Calculated properties

CsCaMnO3 (Cmce) by PBE+U -> unit-cell volume 831.8 Å³, number of atoms in the cell 48
monoclinic Hf3Sc2YCN5 (#8) by PET-OMAD-S (machine-learned potential) -> volume of the unit cell (24 atoms) 285.8 Å³, volume per atom 11.91 Å³
tetragonal MgCu2I4 (#121) by DFT (PBEsol) -> conventional cell volume 435.6 Å³, number of atoms in the cell 14
orthorhombic TiHfPb2O6 (#25) by SevenNet-0+D3(BJ) (machine-learned potential) -> conventional cell volume (10 atoms) 135.7 Å³, volume per atom 13.57 Å³
monoclinic Os2La3O10 (#12) by r2SCAN meta-GGA -> volume of the unit cell 395.4 Å³, number of formula units Z 2, volume per atom 13.18 Å³
monoclinic ordered WSe1.5S0.5 (#8) by PET-OMAD-S+D3(BJ) (machine-learned potential) -> cell volume V (24 atoms) 438.7 Å³, volume per atom 18.28 Å³
MgPtNiZn (I-4m2) by PET-OMat-S (machine-learned potential) -> unit-cell volume (Z = 2) 112.8 Å³, volume per atom 14.10 Å³
rhombohedral AlGaAsSb (#160) by DFT (PBE) -> unit cell volume (hexagonal axes) 324.3 Å³, number of formula units Z 3